{"formula": "NaCaLaBr6", "sg": "P3", "xc": "r2SCAN", "unit cell volume (9 atoms) [Å³]": 254.7}
{"formula": "cubic BN", "xc": "HSE06", "unit cell volume (Z = 4) [Å³]": 46.48}
{"formula": "SnSiGe2", "sg": "P3m1, no. 156", "xc": "r2SCAN", "unit cell volume [Å³]": 99.66, "number of formula units Z": 1}
{"formula": "W3HfSe7Te", "sg": "P3m1, no. 156", "xc": "r²SCAN+D3(BJ)", "unit cell volume [Å³]": 265.3, "number of atoms in the cell": 12}
{"formula": "AlZn2CuLa", "sg": "Imm2, no. 44", "xc": "r2SCAN", "unit cell volume [Å³]": 190.6, "number of atoms in the cell": 10, "volume per atom [Å³]": 19.06}
{"formula": "Si4As3NO2", "sg": "P1, no. 1", "xc": "PBEsol", "unit cell volume [Å³]": 178.1, "number of formula units Z": 1}
{"formula": "WHfTiC3", "sg": "Imm2, no. 44", "xc": "r²SCAN+SOC", "unit cell volume (12 atoms) [Å³]": 130.5, "volume per atom [Å³]": 10.87}
{"formula": "InTi2C", "sg": "R3m, no. 160", "xc": "r2SCAN", "unit cell volume (hexagonal axes) [Å³]": 180.4, "number of atoms in the cell": 12}
{"formula": "MoCrP4", "sg": "Cm", "xc": "HSE06", "unit cell volume [Å³]": 159.1, "number of formula units Z": 2, "volume per atom [Å³]": 13.25}
{"formula": "Pd2PtFe9", "sg": "P4/mmm, no. 123", "xc": "PBEsol", "unit cell volume [Å³]": 150.1, "number of formula units Z": 1, "volume per atom [Å³]": 12.51}
{"formula": "CsRbCaZnBr6", "sg": "F-43m", "xc": "PBE+D3", "unit cell volume (Z = 4) [Å³]": 1335}
{"formula": "AlScN2", "sg": "Pmmm, no. 47", "xc": "LDA", "unit cell volume [Å³]": 114.2, "number of formula units Z": 3}